{"compound": "AlGaAs2", "space_group": "Pmc21, No. 26", "method": "GGA-PBEsol", "volume of the unit cell [Å³]": 182.5, "number of formula units Z": 2}
{"compound": "MgMn8Si10O30", "space_group": "P1", "method": "r2SCAN+U", "volume of the unit cell [Å³]": 566.4, "number of formula units Z": 1, "volume per atom [Å³]": 11.56}
{"compound": "NbSiC2", "space_group": "P3m1, No. 156", "method": "r²SCAN", "volume of the unit cell (16 atoms) [Å³]": 196.3}
{"compound": "Sb4S3", "space_group": "R-3m", "method": "rev-vdW-DF2", "volume of the unit cell (hexagonal axes, 21 atoms) [Å³]": 547.3}
{"compound": "Rb2V2Br5Cl", "space_group": "Amm2", "method": "r2SCAN+rVV10", "remark": "not the ground state", "volume of the unit cell (20 atoms) [Å³]": 582.4}
{"compound": "TaKO3", "space_group": "Fd-3m, No. 227", "method": "r²SCAN", "volume of the unit cell (80 atoms) [Å³]": 1184}
{"compound": "Ta", "space_group": "Im-3m", "method": "GGA-PBE", "volume of the unit cell [Å³]": 36.55, "number of atoms in the cell": 2}
{"compound": "Zn4CdMgO6", "space_group": "P3m1, No. 156", "method": "r²SCAN", "volume of the unit cell [Å³]": 150.4, "number of atoms in the cell": 12}